1. Nb4TiC3 (space group P6_3/mmc, No. 194): r2SCAN meta-GGA volume of the conventional unit cell (16 atoms) 212.7 Å³
2. LiBe3B2 (space group P6/mmm, No. 191): DFT (PBE) volume of the conventional unit cell 48.60 Å³, number of atoms in the cell 6, volume per atom 8.100 Å³
3. hcp Pd: DFT (PBEsol) volume of the conventional unit cell 29.19 Å³, number of atoms in the cell 2, volume per atom 14.60 Å³
4. BaZnOS (space group P3m1, No. 156): r2SCAN meta-GGA volume of the conventional unit cell (Z = 1) 85.72 Å³, volume per atom 21.43 Å³
5. B2 HfRu (space group Pm-3m): PET-MAD-S 1.6 (machine-learned potential) volume of the conventional unit cell 33.98 Å³, number of atoms in the cell 2
6. La2PtCuGe4 (space group Amm2, No. 38): r2SCAN meta-GGA volume of the conventional unit cell 330.9 Å³, number of atoms in the cell 16
7. Ga2CS (space group R3m, No. 160): DFT (PBEsol) volume of the conventional unit cell (hexagonal axes, Z = 3) 195.2 Å³
8. MnFe3Al2 (space group Cmmm): r2SCAN meta-GGA volume of the conventional unit cell 152.0 Å³, number of atoms in the cell 12
9. AlMoReO6 (space group P4_2nm, No. 102): r2SCAN meta-GGA volume of the conventional unit cell 182.0 Å³, number of atoms in the cell 18, volume per atom 10.11 Å³
10. TiCr3C2N2 (space group C2/m, No. 12): SevenNet-l3i5 (machine-learned potential) volume of the conventional unit cell (Z = 2) 146.9 Å³
11. Cd4Hg2SSe5 (space group P3m1): PET-OMat-S (machine-learned potential) volume of the conventional unit cell 354.8 Å³, number of formula units Z 1
12. NiMn (space group R-3m, No. 166): r2SCAN meta-GGA (remark: doubtful) volume of the conventional unit cell (hexagonal axes, Z = 3) 62.24 Å³
13. IrNi (space group P4/mmm): r2SCAN+rVV10 volume of the conventional unit cell 24.57 Å³, number of atoms in the cell 2
14. Fe3Co3Zn2C2 (space group P4mm, No. 99): SevenNet-l3i5 (machine-learned potential) volume of the conventional unit cell (Z = 1) 106.3 Å³
15. Mo2ReS6 (space group Cm, No. 8): PBE+D3(BJ) volume of the conventional unit cell (Z = 2) 305.8 Å³, volume per atom 16.99 Å³
16. Tm3Ru (space group Pnma): r2SCAN meta-GGA volume of the conventional unit cell (16 atoms) 398.1 Å³